First-principles data

r²SCAN + SOC gives holes in SrMgSn (Pnma) (remark: The undoped crystal's own electrons and holes change the coefficient by 10 μV/K or more up to 10¹⁹ per cm³ at 300 K, up to 10²⁰ at 600 K and up to 10²⁰ at 900 K, and the second set's often at heavier doping and lower temperature too. Those values, of which some even have their sign reversed, hang on the overlap, and on giving electrons and holes the same relaxation time. r2SCAN can close a real gap. HSE06 gives these bands no gap) a highest power factor over relaxation time (300 K) of 3.3 ×10¹⁰ W/(m K² s), a highest power factor over relaxation time (600 K) of 9.2 ×10¹⁰ W/(m K² s) and a highest power factor over relaxation time (900 K) of 18 ×10¹⁰ W/(m K² s). DFT (r2SCAN) predicts that a neutral missing Se atom in Pd₅SnSe (P4/mmm) (28-site supercell) has a density of states within about 0.4 eV of the Fermi level of 0.431 states/eV per atom. DFT (r2SCAN) predicts that PtAgAu₄ (Cmmm) has an elastic constant (C11) of 188 GPa, an elastic constant (C12) of 151 GPa, an elastic constant (C13) of 133 GPa, an elastic constant (C22) of 181 GPa, an elastic constant (C23) of 156 GPa and an elastic constant (C33) of 189 GPa. r²SCAN + SOC gives MgHgSi₂P₄ (I-4) a undoped Seebeck coefficient (900 K) of -523 μV/K. r²SCAN+rVV10 predicts that Ba₅PdI₄ (C2/m) has a mean Bader basin volume (Ba) of 32.1 Å³, a mean Bader basin volume (Pd) of 52.5 Å³ and a mean Bader basin volume (I) of 50.8 Å³. hybrid DFT (HSE06) predicts that La₂BeGeO₆ (Fm-3m) has a formation energy of -2.79 eV/atom. r²SCAN+rVV10 gives C19H16N2 (P-1) a mean Bader charge (C) of 0.09 e, a mean Bader charge (H) of 0.07 e and a mean Bader charge (N) of -1.35 e. r²SCAN+U+rVV10 gives CsErMnCl₆ (P312) a site moments without 4f moments (Mn) of 4.50 μB. r²SCAN+rVV10 with HSE06 band edges predicts that substitutional Fe on the Cu site in CuIn₃P₂Te₂ (P-4m2) has a unpaired electrons (charge +1) of 4 and a unpaired electrons (charge 0) of 3. DFT (r2SCAN) predicts that UBi₂O₆ (P-3m1) (+3% biaxial (0001) strain at constant perpendicular cell length) has a hole mass (harmonic mean over directions) of 2.214 m_e, an energy relative to the unstrained cell of 26.96 meV/atom and a mean in-plane stress, positive in tension of 9.614 GPa. DFT-PBEsol gives ZnIrF₆ (R-3) a density of states within about 0.2 eV of the Fermi level of 0.846 states/eV per atom, a spin polarisation near the Fermi level of -97.02 %, a shear modulus (Hill average) of 22.95 GPa, a Young's modulus (Hill average) of 56.12 GPa, an elastic constant C11 of 54.18 GPa and an elastic constant C12 of 6.46 GPa. DFT (r2SCAN) predicts that Mo3AlCN (P-3m1) (on the lattice of Ti3AlCN) has a density of states within about 0.4 eV of the Fermi level of 0.761 states/eV per atom. DFT (r2SCAN) predicts that AgPdNiGa (Pmmm) has a volume of 14.1 Å³/atom. DFT (r2SCAN) gives Co₆₁B₂₀P₁₉ metallic glass (at.%) (remark: a learned potential made the glass) a harmonic heat capacity (100 K) of 0.214 J/(g K), a harmonic heat capacity (150 K) of 0.322 J/(g K), a harmonic heat capacity (200 K) of 0.393 J/(g K), a harmonic heat capacity (250 K) of 0.439 J/(g K), a harmonic heat capacity (300 K) of 0.470 J/(g K) and a harmonic heat capacity (400 K) of 0.507 J/(g K). HSE06 + SOC gives Nb₂NiSe₂S₄ (C2/m) a undoped Seebeck coefficient (900 K) of -6 μV/K. DFT (r2SCAN) predicts that La₂IrCu₃Ga₄ (P-4m2) has an elastic constant (C11) of 160 GPa, an elastic constant (C12) of 52.7 GPa, an elastic constant (C13) of 88.3 GPa, an elastic constant (C33) of 129 GPa, an elastic constant (C44) of 46.9 GPa and an elastic constant (C66) of 22.8 GPa. r²SCAN+rVV10 gives C14H20Cl2N2Na2O7S2 (C2) a nearest neighbours (Na–O) of 2.31 Å. DFT (r2SCAN) predicts that gamma-copper molybdate (P-1) has a bulk over shear modulus of 2.36, a longitudinal sound speed of 5.47 km/s, a transverse sound speed of 2.84 km/s, a mean sound speed of 3.18 km/s, a Debye temperature of 406 K and a minimum lattice thermal conductivity of 1.1 W/(m K). hybrid DFT (HSE06) gives ordered Cd₀.₄Hg₀.₆S (R3m) (+1.2% axial strain in the [1-100] direction) a volume of 26.0 Å³/atom. r²SCAN+rVV10 gives K₉Fe₂S₇ (P2₁3) an energy above hull of 0.0 meV/atom, a cohesive energy of 3.43 eV/atom and a density of 2.31 g/cm³. DFT (r2SCAN) gives YMgCo₂Ge₂ (P-3m1) a quadrupole coupling size (Ge) of 12.2 MHz and a highest NQR line (Ge) of 2.03 MHz. DFT (r2SCAN) predicts that spinel AgIn₅S₈ has a nearest neighbours (Ag–S) of 2.50 Å and a nearest neighbours (In–S) of 2.52 Å. DFT (r2SCAN) gives Ca₃Ga₉Ge₂ (Immm) a states at the Fermi level per eV per atom of its element (Ca 3d) of 0.29, a states at the Fermi level per eV per atom of its element (Ga 4s) of 0.074, a states at the Fermi level per eV per atom of its element (Ga 4p) of 0.25, a states at the Fermi level per eV per atom of its element (Ge 4s) of 0.063 and a states at the Fermi level per eV per atom of its element (Ge 4p) of 0.30. DFT (r2SCAN) gives CuCrHfSe4 (Imma) an electrons per atom (filled shells, Cu 3d) of 9.7, a band centre from the valence band top (filled shells, Cu 3d) of -1.99 eV, an electrons per atom (filled shells, Cr 3d) of 4.7, a band centre from the valence band top (filled shells, Cr 3d) of -2.60 eV, an electrons per atom (filled shells, Hf 5d) of 2.6 and an electrons per atom (filled shells, Se 4p) of 4.7.